Calculated properties

We ran HSE06 on monoclinic Li4SeO5 [C2/c] and found that its unit cell volume is 385.9 Å³ and its number of atoms in the cell is 40.